Calculated properties

Q: What does r2SCAN give for NaW2O6 in Fm-3m?
A: The mean surface energy of the equilibrium shape is 1.092 J/m², the flatness of the equilibrium shape is 1, the elongation of the equilibrium shape is 1, the sphericity of the equilibrium shape is 0.97 and the formation energy of a 5 nm particle is -2.229 eV per atom.

Task: estimate the r²SCAN+rVV10 result for CaCuF4 in I4/mcm.
Answer: mean surface energy of the equilibrium shape 0.80 J/m², share of the equilibrium shape on its main form of face 43 %, flatness of the equilibrium shape 1, elongation of the equilibrium shape 1.06, sphericity of the equilibrium shape 0.94 and formation energy of a 5 nm particle -3.015 eV per atom